Simulation summary

formula; symmetry; case; method; uniaxial stress σ (positive in tension) [GPa]
TiCo; Pm3̄m; -3.6% [111] uniaxial strain, lateral dimensions fixed; BEEF-vdW; -10.25